DFT results

C7H3N2NaO6 in P3_121 by r2SCAN+rVV10 => root-mean-square displacement of Na along one axis at 298 K 0.129 Å, root-mean-square displacement of C along one axis at 298 K 0.132 Å, root-mean-square displacement of O along one axis at 298 K 0.192 Å, root-mean-square displacement of N along one axis at 298 K 0.164 Å, root-mean-square displacement of H along one axis at 298 K 0.204 Å
cubic perovskite TlNiF3 in Pm-3m by HSE06 => calculated electronic band gap 4.41 eV
ordered CuBSe0.5S1.5 in C2, Be substitutional on B by HSE06 => E(0/-) - E_VBM 0.09 eV, E_CBM - E(0/-) 2.48 eV
Sr3Sc4O9 in R3, O vacancy, 9b lattice site, (x, y, z) = (0.01, 0.57, 0.03), growth limit where this defect forms most easily by r2SCAN with HSE06 band edges (remark: The perfect crystal gains by a distortion that a defect or a carrier set off in another calculation, so it is probably unstable at 0 K, and these numbers are for the undistorted form) => defect formation energy at the valence band maximum (q = +2) -7.12 eV, defect formation energy at the valence band maximum (q = +1) -3.52 eV, defect formation energy at the valence band maximum (q = 0) 0.54 eV, defect formation energy at the valence band maximum (q = -1) 5.12 eV
hexagonal C(0001) on a hexagonal Ti5Si3(0001) substrate by r2SCAN+rVV10 => work of separation (WoS) 1.37 J/m^2, shortest nearest-neighbour distance across the interface 2.39 Å, V_CPD 1.46 eV
Fr3TcO3 in P2_1/m by r2SCAN+rVV10 shifted to the HSE06 gap => n (λ = 589 nm, E at 25° to c) 2.04, refractive index at 589 nm for light polarized at 36° to a 2.07, refractive index n_b at 589 nm 2.30
FeRhAl2 in P4/mmm by r2SCAN => largest magnetic moment from the spin density integrated over an atomic sphere 2.20 μ_B
FeAm3O6 in Cmc2_1 by r2SCAN+U => effective valence band density of states (300 K) 5.3e+19 per cm³, separation of the two highest valence bands in the VBM spin channel 0.14 eV, absolute energy difference between the majority- and minority-spin VBMs 2.30 eV
SnGeF6 in Fm-3m, (111) surface, ending in half a plane of Sn over 3 F by r2SCAN => specific surface energy 0.08 J/m^2
LaSc2Pd9 in P4/mmm by r2SCAN => calculated electronic band gap 0.00 eV
high-temperature La2WO6, -0.75% (001) biaxial strain by PBEsol (remark: without LO-TO splitting) => highest Γ-point phonon frequency 880 cm⁻¹
ZnRuSbO6 in P42nm by r2SCAN => largest magnetic moment from the spin density integrated over an atomic sphere 1.54 μ_B, altermagnetic stabilisation energy, min E_other − min E_AM -9.9 meV per magnetic atom
GdYO2Te in I4mm by r2SCAN shifted to the HSE06 gap => refractive index extrapolated to infinite wavelength 2.53, high-frequency dielectric constant ε_∞ 6.40, index of refraction at 589 nm 2.73, birefringence in the long-wavelength limit 0.233, Δn(589 nm) 0.354, threshold energy for direct absorption of 1 per micrometer 2.84 eV
Ba2HfS4 in I4/mmm by HSE06 + SOC => ratio of a-axis electrical conductivity to relaxation time at 900 K without doping 0.0011 ×10¹⁸ per Ω m s, undoped electrical conductivity over relaxation time along the c axis at 900 K 0.00018 ×10¹⁸ per Ω m s
Si3C2 in Cm by PBEsol => lowest q = 0 optical phonon frequency ν_opt (minus sign if imaginary) 153.2 cm⁻¹
MgPb3TeS2Se in P1, pressure: 1 GPa by HSE06 => lattice parameter along the a axis 7.371 Å, cell parameter along the b axis 8.403 Å, length of lattice vector c 8.492 Å, calculated density 7.085 g/cm³, mean nearest-neighbor separation 2.768 Å, d_min(Te–first shell) 2.868 Å